Within r2SCAN, against HSE06's band edges, interstitial Br in Ag6SiO4(SO4) (space group I41/amd) is found to have an acceptor ionization energy of 0.74 eV and a deepest defect transition level, from the nearer of the VBM and CBM of 0.16 eV. Within r2SCAN+U shifted to the HSE06 gap, monoclinic MgV<sub>2</sub>O<sub>4</sub> (space group C2/c) is found to have a principal refractive index at 589 nm (axis inclined 36° to c) of 2.07, a refractive index at 589 nm in a direction 40° from the a axis of 2.28 and an index of refraction at 38° to the b-axis for a wavelength of 589 nm of 2.34. D019 Mn3Ga (space group P63/mmc) was studied in r2SCAN, where its magnetisation with non-collinear order allowed equals 0.00 T and its energy of the FM state above the lowest magnetic order (collinear or noncollinear) equals 171 meV per magnetic atom. Within r2SCAN, tetragonal NbVFe (space group P4/mmm) ((1,1) superlattice) (remark: doubtful) is found to have a ΔE<sub>f</sub> of 0.00 eV/atom. Within optPBE-vdW, tetragonal RuIn<sub>3</sub> (space group P4<sub>2</sub>/mnm) (+1% (110) biaxial strain) is found to have a volume per atom of 23.7 Å^3/atom. Within r2SCAN, monoclinic V<sub>3</sub>Zn<sub>6</sub>AlGa<sub>2</sub> (space group C2/m) is found to have a ΔE<sub>f</sub> of -0.18 eV/atom. Li2ThAs2 (space group P-3m1) was studied in r2SCAN, where its ΔE<sub>f</sub> equals -1.21 eV/atom. Within r2SCAN+U, 2H-CuAlO2 (space group P63/mmc) is found to have a D<sub>calc</sub> of 5.12 g/cm³ and an E<sub>hull</sub> (compound itself excluded from the hull) of -43 meV/atom. Experiment gives CuAlO2 (rhombohedral, R-3m) a density of 5.104 g/cm³ (X-ray).